Computed values

r²SCAN+rVV10 shifted to the HSE06 gap run on Na1 Pa2 Te6 Tl3 [#12] finished: refractive index (589 nm, nearly ⊥ ab plane) = 3.08, refractive index at 589 nm for light polarized at 7° to b = 3.17, refractive index at 589 nm in a direction 8° from the a axis = 3.35
r²SCAN shifted to the HSE06 gap run on Li2PbThS4 [P2/m] finished: refractive index at 589 nm normal to the bc plane = 2.60, index of refraction for b-polarized light (589 nm) = 2.76, refractive index n_c at 589 nm = 2.82
r²SCAN shifted to the HSE06 gap run on Pb4VO5(BO3) [P21/c] finished: RI (λ = 589 nm, ⊥ ab plane) = 2.24, index of refraction for b-polarized light (589 nm) = 2.28, RI at 589 nm (along a) = 2.29
r²SCAN shifted to the HSE06 gap run on In1 K3 O8 V2 [#164] finished: ordinary index n_o at 589 nm (E ⊥ c) = 1.85, refractive index n_c at 589 nm = 1.93
r²SCAN+rVV10 shifted to the HSE06 gap run on C₁₂H₁₆MoO₇P [#2] finished: index of refraction at 589 nm for light polarized 28° from the c-axis = 1.86, refractive index at 589 nm in a direction 34° from the a axis = 1.95, refractive index at 589 nm for light polarized at 31° to b = 2.01
r²SCAN shifted to the HSE06 gap run on zinc chromate [#12] finished: refractive index at 589 nm in a direction 17° from the a axis = 2.31, index of refraction for b-polarized light (589 nm) = 2.32, index of refraction at 589 nm for light polarized 32° from the c-axis = 2.35
r²SCAN shifted to the HSE06 gap run on Li4PtCrO6 [C2] finished: index of refraction at 589 nm for light polarized 3° from the c-axis = 2.31, RI at 589 nm (almost normal to the bc plane) = 2.81, index of refraction for b-polarized light (589 nm) = 3.10
r²SCAN+rVV10 shifted to the HSE06 gap run on Cd2Ge2As3P [C2] finished: index of refraction at 589 nm for light polarized 13° from the c-axis = 4.51, index of refraction for b-polarized light (589 nm) = 4.51, refractive index at 589 nm in a direction 14° from the a axis = 4.80